DFT results

With r2SCAN, we obtain for Ag₂Au₉Ga₄ (space group P3̄m1) a gallium 4p occupation number per atom of 2.4 and a centre of gravity of the occupied Ga 4p states with respect to the Fermi energy of -4.04 eV.

With DD-RSH-CAM with spin-orbit coupling, we obtain for AsIn₃Se₂Te (space group Cm) a calculated bandgap energy of 1.32 eV.